compound	space group	method	result
YCoW2O8	P2	r2SCAN+U	conventional cell volume 285.6 Å³; number of formula units Z 2; volume per atom 11.90 Å³
RhLaGe<sub>3</sub>	I4mm	r2SCAN+rVV10+SOC	volume of the unit cell 196.2 Å³; number of atoms in the cell 10; volume per atom 19.62 Å³
RhHf	Pm-3m	MS2	volume of the conventional unit cell 33.68 Å³; number of atoms in the cell 2
silver(I,III) oxide	P4<sub>2</sub>/mmc	DFT-r2SCAN	cell volume (4 atoms) 58.06 Å³
TiHfSr<sub>2</sub>O<sub>6</sub>	P4/mmm	MACE-MPA-0 (machine-learned potential)	volume of the conventional unit cell 132.8 Å³; number of formula units Z 1
WVB<sub>4</sub>	Pmma	MACE-MPA-0 (machine-learned potential)	unit cell volume (Z = 2) 99.79 Å³
silver tricyanomethanide	Fdd2	DFT-r2SCAN	unit cell volume 1048 Å³; number of formula units Z 8; volume per atom 16.37 Å³
BiIn<sub>3</sub>Au	R3m	DFT-r2SCAN	conventional cell volume (hexagonal axes, 15 atoms) 451.9 Å³
InCTe	P-6m2	r2SCAN+rVV10	volume of the conventional unit cell (18 atoms) 485.6 Å³
Ba<sub>3</sub>Zn<sub>3</sub>TeO<sub>14</sub>P<sub>2</sub>	P321	DFT-HSE06	unit-cell volume (23 atoms) 333.3 Å³; volume per atom 14.49 Å³
K2Zn5As4	Cmcm	DFT-r2SCAN	volume of the conventional unit cell 944.7 Å³; number of atoms in the cell 44
rhombohedral molybdenum diboride	-	DFT-r2SCAN	unit cell volume (hexagonal axes) 164.2 Å³; number of atoms in the cell 18